Computed values

r²SCAN with HSE06 band edges run on LiTlNd2Mo4O16 in C2/c, Pb on Tl's site, in the growth that favours it most (remark: further charges may be stable; Its formation energy is below zero at every Fermi level, so either the crystal takes up this defect in bulk, or a competing phase that would limit it isn't listed) finished: formation energy E_f of the defect with charge +1 for a Fermi level at the top of the valence band = -2.72 eV, formation energy E_f of the defect with charge 0 for a Fermi level at the top of the valence band = -0.13 eV